{"formula": "tetragonal BaTiO3", "sg": "P4mm", "case": "K on Ba's site, in the growth that favours it most", "xc": "r²SCAN with HSE06 band edges", "remark": "further charges may be stable; By its imaginary polar vibration the perfect crystal would distort at 0 K, and these numbers are for the undistorted form", "formation energy with Fermi level in mid gap [eV]": 0.08}